Computed values

According to DFT-PBEsol, omeiite (OsAs2) (Pnnm) has a conventional cell volume of 101.2 Å³, a number of atoms in the cell of 6 and a volume per atom of 16.87 Å³.
At the DFT-PBEsol level, In5AlN6 (P3m1) shows a volume of the unit cell (Z = 1) of 175.7 Å³.
At the SCAN+rVV10 level, Sn2SSe (R-3m) shows a volume of the conventional unit cell (hexagonal axes) of 306.9 Å³ and a number of atoms in the cell of 12.
At the DFT (LDA) level, monoclinic Ir<sub>4</sub>CuPd<sub>5</sub> (P2/m, #10) shows a volume of the unit cell of 137.4 Å³, a number of formula units Z of 1 and a volume per atom of 13.74 Å³.